Calculated properties

Calculations on intermetallic Ba2Ga3Al5 (P-4m2, #115) with DFT-r2SCAN (remark: metallic, and in good metals electrons carry most of the heat) yield a Pugh's ductility index (B/G) of 1.43, a speed of sound (longitudinal) of 4.87 km/s, a transverse sound velocity of 2.93 km/s, a Debye velocity of 3.24 km/s, a θD of 339 K and a κph,min of 0.74 W m-1 K-1.
With SevenNet-l3i5 (machine-learned potential), we obtain for gold boride (AuB) (I4/mmm, #139) (lattice fixed to that of PtB) a minimum optical phonon frequency ω_min at the Γ point (imaginary modes negative) of 66.71 1/cm.
Calculations on intermetallic Hf2Mn2Al (P4/mbm, #127) with DFT-r2SCAN yield a d ln M/d ln V of 0.95 and a bulk modulus −V(∂P/∂V) of 108 GPa.
With GW (G0W0 from HSE06), we obtain for C12H24N2Se2 (P-1, #2) a calculated Eg of 4.29 eV.
With DFT-r2SCAN, we obtain for holmium manganese cobalt boride (Ho3Mn9Co2B4) (P6/mmm, #191) (remark: 4f moments left out) a largest atomic magnetic moment of 2.88 μB, a magnetic polarization J of 1.28 T, an absolute value of the spin polarization at EF of 48 % and an energetic preference for ferromagnetism over the lowest-lying alternative ordering of 48 meV per magnetic atom.
Calculations on Al2MoF9 (P-3m1) with the RPA on the spins' coupling (on r²SCAN+U's orbitals) (remark: too small to rank the orders) yield an E_AFM − EFM (RPA) of -1 meV per magnetic atom.
Calculations on rubidium thallium chloride (Rb3TlCl4) (I4/mmm, #139) with DFT-PBEsol yield a minimum optical phonon frequency ω_min at the Γ point (imaginary modes negative) of 21.48 1/cm, a ⟨ε∞⟩ of 2.882, an isotropically averaged refractive index n(λ → ∞) of 1.698 and a refractive index difference ne − no of -0.029.
With DFT-r2SCAN, we obtain for calcium nickel platinum phosphide (Ca2Ni3PtP4) (P-4m2, #115) an interband contribution to ε2 at 0.5 eV of 49, an interband contribution to ε2 at 0.75 eV of 37, an interband contribution to ε2 at 1 eV of 40, an interband contribution to ε2 at 1.25 eV of 25, an interband contribution to ε2 at 1.5 eV of 21 and an interband contribution to ε2 at 2 eV of 13.
With revTPSS, we obtain for NiCo2SiGe (P-6m2, #187) a DOS near EF (about ±0.2 eV) of 0.877 states/eV per atom.
With r²SCAN+U+rVV10, we obtain for manganese gallium bromide (MnGa2Br8) (C2/m, #12) a second-order elastic constant C11 of 18.3 GPa, a second-order elastic constant C12 of 9.9 GPa, a second-order elastic constant C13 of 5.4 GPa, a second-order elastic constant C22 of 10.9 GPa, a second-order elastic constant C23 of 5.5 GPa and a second-order elastic constant C33 of 39.6 GPa.
Calculations on rubidium magnesium vanadium bromide (Rb2MgVBr6) (R-3m, #166) with r²SCAN+U+rVV10 yield a shortest Mg–Br distance of 2.64 Å, a shortest V–Br distance of 2.64 Å and a shortest Rb–Br distance of 3.72 Å.
With r²SCAN and r²SCAN+rVV10, we obtain for La2SeS2 (P-3m1, #164) a maximum polar-mode LO frequency ωLO of 316 1/cm.
Calculations on Cd3Zn3S4Se2 (P3m1) with Stillinger-Weber (force field) yield a minimum optical phonon frequency ω_min at the Γ point (imaginary modes negative) of 39.24 1/cm.
Calculations on a (001) slab of intermetallic Sr2AuAl7 (P4mm, #99) (outermost layer a half-occupied layer of Sr, subsurface Al) with DFT-r2SCAN yield a mean E_surf of 1.14 J m⁻² and a mean surface stress (fxx + fyy)/2 (tension positive) of 0.7 N/m.
Calculations on barium palladium arsenide (BaPd5As3) (Cmcm, #63) with DFT-r2SCAN yield a cell volume per atom of 19.0 Å^3/atom.
With r²SCAN shifted to the HSE06 gap, we obtain for rubidium scandium indium oxide (Rb2ScInO4) (P-3m1, #164) a n(0) of 1.90, a high-frequency dielectric constant ε∞ of 3.60, a refractive index at 589 nm of 1.93, a Δn (long-wavelength limit) of 0.067, an optical anisotropy Δn (589 nm) of 0.072 and an Abbe number of 35.
With DFT-r2SCAN, we obtain for potassium rhodium oxide (KRhO2) (R-3m, #166) an energy above the convex hull of 0.0 meV atom⁻¹, an E_coh of 4.27 eV/atom and a density of 5.75 g/cm3.
Calculations on RbClF4 (I4/mcm, #140) with DFT-HSE06 yield a calculated Eg of 5.54 eV.
With rev-vdW-DF2, we obtain for cadmium mercury oxide (Cd3HgO4) (Pmmm, #47) (remark: doubtful: two programs disagree under rev-vdW-DF2) an E_mix (ref. HgO and CdO, both Pnma) of 33.18 meV atom⁻¹.
Calculations on nickel palladium germanide (Ni2PdGe4) (R-3m, #166) with DFT-r2SCAN yield a 4p-projected electron count per Ge site in the occupied bands of 2.7 and an occupied Ge 4p band centre relative to EF of -4.03 eV.
Calculations on Th3Ni5 (P-62m) with DFT-r2SCAN yield a lightness (L*) of 79, an a* coordinate in CIELAB color space of -1, a CIELAB yellow-blue coordinate b* of 0.00 and a CIELAB chroma C* of 2.
Calculations on NiSc2GeO6 (R3) with r²SCAN+U yield an AFM–PM transition temperature TN of 6.0 K, a mean-field ordering temperature of 7.9 K, a Curie-Weiss temperature θCW of -4.5 K, a magnon band width of 2.3 meV, a maximum magnon velocity of 1.1 km/s and a velocity of the slowest spin waves of 0.67 km/s.
With DFT-r2SCAN, we obtain for Ba2InSnO6 (Fm-3m) a zz component of the Ba electric-field-gradient tensor in its principal axis system of 0.00 ×10²¹ V/m², a zz component of the In electric-field-gradient tensor in its principal axis system of 0.00 ×10²¹ V/m², a zz component of the Sn electric-field-gradient tensor in its principal axis system of 0.00 ×10²¹ V/m², a zz component of the O electric-field-gradient tensor in its principal axis system of 6.75 ×10²¹ V/m², an asymmetry parameter η of the O EFG tensor of 0.00 and a modulus of the oxygen nuclear quadrupole coupling e²Qq/h of 4.18 MHz.
With DFT-r2SCAN, we obtain for Mn5Al (C2/m) a DOS at the Fermi level of 0.52 per eV per atom.
With DFT-r2SCAN, we obtain for intermetallic Sr2CuGa (P21/m, #11) a reflectance dip wavelength of 490 nm and a reflectance at the dip minimum of 37 %.
Calculations on a Li atom occupying a Be lattice site (Li_{Be}) in mercury beryllium telluride (Hg2BeTe3) (Cmc21, #36) (in the growth regime where the defect forms most readily) with r²SCAN+rVV10 with HSE06 band edges yield a defect formation energy at the valence band maximum (q = 0) of 0.76 eV and a defect formation energy at the valence band maximum (q = -1) of 0.78 eV.
Calculations on a F atom occupying a Se lattice site (F_{Se}) in CdAlAsSe (R3m, #160) with r²SCAN+rVV10 with HSE06 band edges yield an emission linewidth at 300 K for hole capture by the -1 charge state of 0.32 eV.
With DFT-r2SCAN, we obtain for defect chalcopyrite CdIn2Te4 (4 GPa) a relative volume variation of -10.92 %.
Calculations on MnC12N4H8Se2Cl2 (P-1, #2) with r²SCAN with spin–orbit coupling yield a magnetocrystalline anisotropy energy per unit volume of 0.057 MJ/m³ and a MAE of 0.12 meV per magnetic atom.
Calculations on GeO2 (C2, #5) with DFT-r2SCAN yield an energy above the convex hull of 82 meV atom⁻¹, an E_coh of 4.92 eV/atom and a density of 3.58 g/cm3. In the lab, GeO2 (phase not stated) shows a cohesive energy of 340.9 kcal/mol. In the lab, GeO2 (rutile structure, P42/mnm) shows a density of 6.279 g/cm³ (298 K).
With r²SCAN+rVV10, we obtain for SrGeBr4 (C2, #5) a cell volume per atom of 33.5 Å^3/atom.
With r²SCAN+rVV10, we obtain for Pd4Se(001) (P-421c)/strontium carbonate (101) (Pnma) a shortest interatomic distance across the interface of 2.21 Å and an interfacial dipole shift of 1.26 eV.